Computed values

At the DFT-PBEsol level, SrMnPb2 in P4/nmm shows a unit cell volume of 225.1 Å³ and a number of atoms in the cell of 8. At the DFT-HSE06 level, ZnIn4P4Se in R3m shows a cell volume (hexagonal axes, Z = 3) of 757.7 Å³. According to DFT-PBEsol, AuAgCo2 in No. 187 has a cell volume (8 atoms) of 111.9 Å³. According to DFT-PBE, chalcopyrite copper indium sulfide has a cell volume (Z = 4) of 349.9 Å³ and a volume per atom of 21.87 Å³. According to BLYP+D3(BJ), CsAuC2 in P42/mmc has a unit-cell volume (Z = 2) of 233.4 Å³. At the MS2 level, half-Heusler lithium zinc nitride shows a cell volume of 114.2 Å³, a number of formula units Z of 4 and a volume per atom of 9.520 Å³. At the DFT-r2SCAN level, PtCrRuV in No. 47 shows a cell volume of 53.26 Å³, a number of atoms in the cell of 4 and a volume per atom of 13.32 Å³. At the MACE-MPA-0 (machine-learned potential) level, NaCl-type rubidium bromide shows a unit-cell volume (8 atoms) of 342.4 Å³. According to PBE+D3(BJ), sulfur (S) in No. 221 has a volume of the conventional unit cell (1 atom) of 16.59 Å³ and a volume per atom of 16.59 Å³. At the MS-PBEl level, TiZrCrMo3 in R3m shows a volume of the unit cell (hexagonal axes) of 299.7 Å³, a number of formula units Z of 3 and a volume per atom of 16.65 Å³. At the DFT-r2SCAN level, TcSb2 in No. 140 shows a cell volume of 242.8 Å³, a number of formula units Z of 4 and a volume per atom of 20.23 Å³. According to DFT-r2SCAN, Li2RuO3 in C2/m has a cell volume V of 208.8 Å³ and a number of formula units Z of 4. At the DFT-PBEsol level, TiZrSiGe in No. 6 shows a cell volume V of 132.2 Å³ and a number of atoms in the cell of 8. According to DFT-r2SCAN, Al4Ir3 in No. 166 has a volume of the conventional unit cell (hexagonal axes) of 310.8 Å³ and a number of formula units Z of 3. According to MACE-MPA-0 (machine-learned potential), HfCa2Ba4O8 in No. 139 has a volume of the unit cell of 587.3 Å³ and a number of formula units Z of 2. At the r2SCAN+rVV10 level, VScAsSe2 in No. 11 shows a volume of the unit cell (10 atoms) of 217.7 Å³. According to GFN1-xTB (tight binding), zirconium trisulfide (ZrS3) in No. 63 (remark: doubtful: it relaxed to a cell whose proportions differ from the given one's by over 8%) has a unit cell volume (16 atoms) of 305.5 Å³. At the DFT-PBEsol level, In3AlP2As2 in Cmm2 shows a unit cell volume of 405.4 Å³, a number of formula units Z of 2 and a volume per atom of 25.34 Å³. According to DFT-r2SCAN, Na4GeS4 in No. 114 has a volume of the conventional unit cell of 406.6 Å³, a number of formula units Z of 2 and a volume per atom of 22.59 Å³. At the WC level, HgRb2GeSe4 in No. 121 shows a conventional cell volume (16 atoms) of 464.2 Å³. At the MACE-MPA-0 (machine-learned potential) level, TiSnO3 in No. 38 shows a volume of the conventional unit cell (Z = 2) of 136.5 Å³. At the MS-B86bl level, BaCaLi2Zn2 in P-3m1 shows a cell volume V (6 atoms) of 171.7 Å³. At the PET-OMAD-S (machine-learned potential) level, Zn2Li in No. 191 shows a unit cell volume of 42.81 Å³, a number of formula units Z of 1 and a volume per atom of 14.27 Å³. At the DFT-HSE06 level, NaGaSSe in I212121 shows a unit cell volume (16 atoms) of 395.4 Å³.